Computed values

When Ni2RuAl3 [P-3m1] is calculated with LDA, the unit cell volume is 71.67 Å³, the number of formula units Z is 1 and the volume per atom is 11.95 Å³. When Ba4CoCuAg2N2 [I4/mmm] is calculated with r2SCAN+rVV10, the unit-cell volume (20 atoms) is 476.5 Å³ and the volume per atom is 23.83 Å³.